compound; symmetry; system; method; remark; calculated band gap [eV]; lab value
Al2Ge2TeSe; R3m; -; G0W0 with spin-orbit coupling; -; 1.7; -
Rb2Tl2RhO6; C2/m; -; HSE06; -; 0.5; -
PaSbSe4; C2/m; -; HSE06; -; 1.5; -
W4CuAgGa2; Pm; +3% biaxial strain in the (001) plane, other dimensions held; HSEsol; -; 0.0; -
YPt; Cmcm; -; SG4; -; 0.0; -
La8AgCu2; C2/m; (110) surface, 9.9 Å film; HSE06; -; 0.0; -
Ag2VI3O11; Pbca; -; r²SCAN0; -; 3.5; -
Zr3AgZn2; P4/mmm; -; WC; -; 0.0; -
BiAlS; C2/m; -; HSE06; -; 0.0; -
Ti4FeAl2O; P-3m1; -; HSE06; -; 0.0; -
BaSrPt2Pb6; Amm2; -; r2SCAN; -; 0.0; -
C10H8Cl2MnN2; Pban; -; HSE06; -; 2.8; -
NaLa2O3H; Immm; -; r2SCAN; -; 2.8; -
RbIn2IBr2; I4/mmm; -; LDA; -; 1.6; -
Ba3YPtRuO9; C2/m; -; r2SCAN; -; 0.7; -
C13H14N2O6; P1; -; HSE06; -; 2.4; -
LaCuSnSe3; Cmcm; -; HSE06; -; 1.8; -
Ba3MoO6; C2/m; +4.5% shear strain between [100] and [010]; HSE06; -; 3.4; -
PaOIBr; R3m; -; HSE06; -; 1.8; -
BiCo3O8; C2/m; -; HSE06; -; 2.4; -
TlWAsO6; Ima2; -; HSE06; -; 3.7; -
Sr2ZnAsBi; P2_1/m; on the lattice of Sr2ZnPBi; M06-SX; -; 0.7; -
Ca4MnTa3N8; R-3m; -; HSE06; -; 0.0; -
LiZnPO4; I-4; +1% uniaxial strain along [100], other dimensions held; DD-r²SCANH; -; 8.6; -
CuAu-I GaAlAs2; -; -; revM06; -; 3.3; -
BPSe4; P222; -; HSE06; -; 2.2; -
SnS2; R-3m; -; HSE06+D3(BJ); -; 2.3; SnS2 (P-3m1): band gap = 2.1 eV (n-type)
PbSrSc4O8; P-31m; -; PBEsol; -; 3.2; -
MgGeTe2; P3m1; -; r²SCANh; -; 2.1; -
CaHgF4; P4/mmm; -; HSE06; -; 4.5; -
TaNiSi2; Cmcm; -; MS-B86bl; doubtful: it relaxed to a cell whose proportions differ from the given one's by over 8%; 0.0; -
NaBa3TaS6; R-3c; -; HSE06; -; 2.2; -